We ran r2SCAN meta-GGA on Ta3Co5B2 (P4/mbm) and found that its unit-cell volume (20 atoms) is 230.2 Å³.
When Ba2LaCu2TlO7 (Pmm2) is calculated with DFT (PBEsol), the unit cell volume is 189.7 Å³ and the number of formula units Z is 1.
When Zn5SSe4 (I-4m2) is calculated with DFT (PBEsol), the cell volume is 434.0 Å³, the number of formula units Z is 2 and the volume per atom is 21.70 Å³.
When NdCo2In (Pmma) is calculated with PET-OMat-S (machine-learned potential), the volume of the conventional unit cell (8 atoms) is 152.5 Å³ and the volume per atom is 19.07 Å³.
We ran r2SCAN+U on RbVF4 (Cmmm) and found that its volume of the conventional unit cell (12 atoms) is 195.4 Å³ and its volume per atom is 16.28 Å³.
We ran r2SCAN meta-GGA on Co2Sn3Pb (Fmm2) and found that its conventional cell volume (Z = 4) is 448.1 Å³.
When Co2Ag2Si3Ge (Pm) is calculated with PET-OMat-S (machine-learned potential), the conventional cell volume is 117.4 Å³ and the number of formula units Z is 1.
When Y3NiCu2Al3 (P-62m) is calculated with r2SCAN+rVV10, the volume of the conventional unit cell is 167.2 Å³ and the number of formula units Z is 1.
When Sr2SSe (P4/mmm) is calculated with r2SCAN meta-GGA, the unit cell volume is 117.0 Å³, the number of formula units Z is 1 and the volume per atom is 29.25 Å³.
When Co2Au2In3Al3 (Pm) is calculated with MACE-MPA-0 (machine-learned potential), the unit cell volume is 178.6 Å³ and the number of formula units Z is 1.
We ran r2SCAN+rVV10 on Ni5Si2 (Cccm) and found that its unit cell volume (28 atoms) is 300.8 Å³.
When WS3 (P6/mmm) is calculated with DFT-LDA, the volume of the unit cell is 319.2 Å³ and the number of formula units Z is 3.
When LiScFe2O4 (P4/mmm) is calculated with DFT (PBE), the unit cell volume is 81.87 Å³ and the number of formula units Z is 1.
We ran RPBE on Mn (Im-3m) (remark: not the ground state; doubtful: the cell isn't fully relaxed) and found that its unit cell volume (2 atoms) is 22.50 Å³.
We ran SCAN+rVV10 on MgCuS2 (P3m1) and found that its cell volume is 78.78 Å³ and its number of atoms in the cell is 4.
We ran DFT (PBEsol) on MgZn4Te5 (R-3m) and found that its unit cell volume (hexagonal axes) is 698.8 Å³ and its number of formula units Z is 3.
When BaSrPd4Sb4 (C2/m) is calculated with DFT (PBE), the unit cell volume (20 atoms) is 498.8 Å³ and the volume per atom is 24.94 Å³.
We ran DFT (PBEsol) on CsCl-type AgBr (Pm-3m) and found that its volume of the unit cell (2 atoms) is 42.70 Å³ and its volume per atom is 21.35 Å³.
We ran DFT (PBEsol) on Ag3SiF7 (Cm) and found that its unit cell volume (22 atoms) is 302.1 Å³.
When La3YMg2Te2Se6 (P2_1/c) is calculated with r2SCAN meta-GGA, the volume of the unit cell (28 atoms) is 874.2 Å³.
We ran r2SCAN meta-GGA on PbWF6 (R-3) and found that its conventional cell volume (hexagonal axes, Z = 3) is 400.0 Å³.
When Rb2TlP7 (Cc) is calculated with r2SCAN+rVV10, the unit cell volume (Z = 4) is 1135 Å³ and the volume per atom is 28.37 Å³.
When Nb8Ni (I4/mmm) is calculated with DFT (PBEsol), the volume of the conventional unit cell is 301.9 Å³, the number of formula units Z is 2 and the volume per atom is 16.77 Å³.
When Ca2GeSiN4 (Cm) is calculated with HSE06 hybrid DFT, the volume of the unit cell is 200.3 Å³, the number of atoms in the cell is 16 and the volume per atom is 12.52 Å³.
When Ge2Si (I-4m2) is calculated with MACE-MPA-0 (machine-learned potential), the cell volume (Z = 4) is 266.3 Å³.
We ran r2SCAN meta-GGA on SrBiNbO5 (Cm) and found that its unit cell volume is 458.2 Å³, its number of atoms in the cell is 32 and its volume per atom is 14.32 Å³.
We ran MACE-MPA-0 (machine-learned potential) on Hg3Sb2P4 (P-43m) and found that its unit-cell volume is 239.4 Å³ and its number of formula units Z is 1.
We ran HSEsol+SOC on hexagonal HfB2 and found that its volume of the conventional unit cell (Z = 1) is 29.10 Å³.
When RuCo4Si10 (C2/m) is calculated with DFT (PBE), the unit cell volume is 395.8 Å³ and the number of formula units Z is 2.
We ran PET-OMAD-S (machine-learned potential) on HfSnGe4Si2O16 (Cm) and found that its unit cell volume is 465.9 Å³ and its number of atoms in the cell is 48.
We ran DFT (PBE) on Zn8Se2Te3S3 (Pm) and found that its unit cell volume is 387.5 Å³, its number of formula units Z is 1 and its volume per atom is 24.22 Å³.
We ran r2SCAN+rVV10 on AgSnSe (P2_1/c) and found that its unit cell volume (12 atoms) is 295.4 Å³.